First-principles data

compound & space group & system & method & remark & result \\
\hline
monoclinic F5 Fe1 Y1 & #15 & - & r2SCAN+U & - & mean Bader charge on yttrium atoms 2.42 e; mean Bader charge on iron atoms 1.62 e; mean Bader charge on fluorine atoms -0.81 e \\
double perovskite strontium magnesium molybdate & #87 & $\mathrm{Li_{Sr}}$ & DD-RSH-CAM & further charges may be stable & charge-state transition level (+/-) referenced to the VBM 1.84 eV; charge-state transition level (+/-) under the CBM 2.79 eV \\
monoclinic Au1 Cu2 F6 & #15 & - & r2SCAN+U & - & main component V$_{zz}$ of the EFG tensor at Cu -16.6 ×10²¹ V/m²; Cu-site field-gradient asymmetry parameter 0.04; absolute value of the nuclear quadrupole coupling constant of copper 88.3 MHz; highest nuclear quadrupole resonance frequency of copper 44.2 MHz \\
rhombohedral Bi3 S6 Sc1 & #148 & - & r2SCAN + spin-orbit coupling & The undoped crystal's own electrons and holes change the coefficient by 10 μV/K or more up to 10¹⁸ per cm³ at 900 K, and the second set's often at heavier doping and lower temperature too. Those values hang on the gap, and on giving electrons and holes the same relaxation time. r2SCAN usually makes a gap too narrow. HSE06 gives these bands a gap of 1.78 eV & σ/τ at zero doping and T = 900 K 0.0016 ×10¹⁸ per Ω m s \\
monoclinic Mg2 Se1 Te1 & #8 & $\mathrm{F_{Te}}$, Wyckoff position 2a at (0.43, 0, 0.8), chemical potentials most favourable to the defect & r2SCAN+rVV10 with HSE06 band edges & - & defect formation enthalpy with the Fermi energy at midgap 1.28 eV \\
trigonal Cs1 Fe1 O8 S2 & #147 & - & r2SCAN+U and HSE06 & - & largest ω$_{LO}$ among the polar modes 1267 1/cm \\
cubic Au1 Cu4 Pd1 & #216 & - & DFT (r2SCAN) & - & absorption cross section per unit volume of a small sphere in water from 400 to 700 nm 17 μm²/μm³; absorption cross section per unit volume of a small sphere in water from 700 to 1350 nm 5.8 μm²/μm³ \\
tetragonal Ba2 O4 Tc1 & #139 & - & DFT (r2SCAN) & - & theoretical VBM–CBM gap 1.6 eV \\